First-principles data

With DFT (r2SCAN), we obtain for Bi12ScO20 [I23, no. 197] a smallest principal plasma frequency ħω_p of 1.17 eV, a ratio of the second-largest to the largest principal plasma energy of 1, a flat-surface solar absorptance of 83 %, a daylight transmittance at a film thickness of 10 nm of 90 %, a plasmonic FOM (−Re ε/Im ε) at 633 nm of 0.00 and a reflectance at 633 nm of 17 %.